HISS run on tetragonal Cu4Si in I4/m, #87 finished: lowest Γ-point phonon frequency excluding acoustic modes (imaginary reported as negative) = 121.1 cm^-1